DFT results

DFT-PBEsol gives LuMgF5 (space group C2/c) a volume of the conventional unit cell (Z = 4) of 382.8 Å³.
DFT-PBEsol gives rock-salt InN (space group Fm-3m) (remark: doubtful) a volume of the conventional unit cell (8 atoms) of 99.96 Å³ and a volume per atom of 12.49 Å³.
DFT-PBEsol predicts that TiSnSi2O8 (space group Pmmm) has a volume of the conventional unit cell (12 atoms) of 115.7 Å³ and a volume per atom of 9.643 Å³.
DFT-r2SCAN predicts that Sb4N6S (space group Pnnm) has a volume of the conventional unit cell (Z = 2) of 471.8 Å³.
DFT-r2SCAN predicts that Sc4ZrN5 (space group I4/m) has a volume of the conventional unit cell (Z = 2) of 229.8 Å³.
DFT-r2SCAN predicts that HfVAs (space group I4/mmm) has a volume of the conventional unit cell of 194.6 Å³, a number of formula units Z of 4 and a volume per atom of 16.22 Å³.
DFT-PBEsol predicts that Sr2HfZrO6 (space group Fm-3m) has a volume of the conventional unit cell of 558.6 Å³ and a number of atoms in the cell of 40.
PBE0 predicts that pyrite-type OsTe2 has a volume of the conventional unit cell (Z = 4) of 262.1 Å³.
PET-OMAD-S (machine-learned potential) gives TaNb2CN2 (space group Pm) a volume of the conventional unit cell (6 atoms) of 68.94 Å³ and a volume per atom of 11.49 Å³.
SevenNet-0 (machine-learned potential) gives InScZnO4 (space group R3m) a volume of the conventional unit cell (hexagonal axes, Z = 3) of 274.4 Å³.
PET-OMat-S (machine-learned potential) gives YScTaNbO8 (space group P2) a volume of the conventional unit cell (12 atoms) of 150.8 Å³.
DFT-r2SCAN gives SnGe (space group P63mc) a volume of the conventional unit cell of 115.0 Å³, a number of formula units Z of 2 and a volume per atom of 28.76 Å³.
DFT-r2SCAN gives Ti7Ta5C9 (space group Cm) a volume of the conventional unit cell of 491.0 Å³ and a number of formula units Z of 2.
PET-OMAD-S (machine-learned potential) predicts that LiNO3 (space group R-3c) has a volume of the conventional unit cell (hexagonal axes, Z = 6) of 283.9 Å³.
DFT-r2SCAN predicts that LiCuIn2S4 (space group I-4) has a volume of the conventional unit cell (Z = 2) of 350.7 Å³ and a volume per atom of 21.92 Å³.
DFT-r2SCAN gives BaSrPuO6 (space group P312) a volume of the conventional unit cell (Z = 1) of 165.4 Å³.